According to DFT (PBEsol), Ge3SnC4 (space group Pm) (remark: doubtful) has a mean radius of the first coordination shell around the tin site of 2.410 Å.